DFT results

With WC, we obtain for a lanthanum substitutional on barium (LaBa) in Ba₃NiO₄ (space group R3̄c) (1-in-12 replacement) (remark: doubtful: it includes the strain energy of another functional's geometry) a substitution energy of -1.31 eV.
With r²SCAN+rVV10, we obtain for Zr5Te6 (space group P-3m1) a volume of 25.8 Å³ per atom.